Y<sub>2</sub>Cu<sub>3</sub>Al<sub>5</sub> [P4mm] was studied in DFT-r2SCAN, where its compression modulus equals 98 GPa. ZrTi2SnS8 [P3m1] was studied in HSE06+D3(BJ), where its theoretical max. energy gap near E<sub>F</sub> equals 1.152 eV and its theoretical HOMO-LUMO gap equals 1.152 eV. C15 ThMg<sub>2</sub> was studied in PBEsol + spin-orbit coupling, where its median phonon energy weighted by contribution to the resistivity at 77 K equals 6.9 meV. LuScNb2O8 [I-4m2] (on the lattice of LuScV2O8) was studied in MACE-MPA-0 (machine-learned potential), where its lowest zone-center optical phonon frequency (negative if imaginary) equals -56.66 cm^-1. Electrons in MgZnSe2 [Pna21] was studied in r2SCAN + spin-orbit coupling, where its 900 K Seebeck coefficient when doped to 1e+18 carriers per cubic centimeter equals -421 μV/K, its 900 K Seebeck coefficient when doped to 1e+19 carriers per cubic centimeter equals -230 μV/K and its 900 K Seebeck coefficient when doped to 1e+20 carriers per cubic centimeter equals -82 μV/K. Within DFT-HSE06, Pb<sub>2</sub>SnO<sub>4</sub> [P4<sub>2</sub>/mbc] (temperature: 300) is found to have a phonon thermal conductivity along c at 300 K from Boltzmann transport calculations with the HSE06 hybrid functional of 5.93 W/(m K). Within DFT-r2SCAN, NbVPt6 intermetallic [P4/mmm, tetragonal] is found to have a niobium electric field gradient (EFG) asymmetry parameter of 0.00, a vanadium electric field gradient (V<sub>zz</sub>) of 1.09 ×10²¹ V/m² and a vanadium electric field gradient (EFG) asymmetry parameter of 0.00. Within r2SCAN+rVV10, ordered SrTe<sub>0.25</sub>S<sub>0.75</sub> [R-3m] is found to have an electron effective mass for density of states calculations of 1.0 m₀, an effective density of states in the conduction band at 300 K of 2.5e+19 cm^-3, an energy separation between the two lowest conduction bands of 0.80 eV, an effective hole mass of 1.2 m₀, a hole DOS mass m<sub>dh</sub> of 2.3 m₀ and an effective density of states in the valence band at 300 K of 8.9e+19 cm^-3. Within DFT-r2SCAN, the (010) surface of Ba4Ti3O10 [Fmm2] is found to have a valence band maximum below the vacuum level of 3.3 eV. Within HSE06 + spin-orbit coupling, holes in Y4TiO4Se4 [C2/m] is found to have a maximum PF/τ at 300 K of 13 ×10¹⁰ W/(m K² s), a maximum PF/τ at 600 K of 33 ×10¹⁰ W/(m K² s) and a maximum PF/τ at 900 K of 45 ×10¹⁰ W/(m K² s). Within DFT-r2SCAN, Pt<sub>4</sub>B [I4<sub>1</sub>/amd] is found to have a number of electrons in occupied 5d states per Pt atom of 8.9, a DOS-weighted average of E − E<sub>F</sub> over occupied Pt 5d states of -3.32 eV, a number of electrons in occupied 2p states per B atom of 2.4 and a DOS-weighted average of E − E<sub>F</sub> over occupied B 2p states of -5.86 eV. TlSn<sub>2</sub>VBr<sub>8</sub> [P-1] was studied in r2SCAN+U+rVV10, where its spin splitting between the valence band edges equals 0.08 eV and its opposite-spin CBM relative to the overall CBM equals 1.29 eV.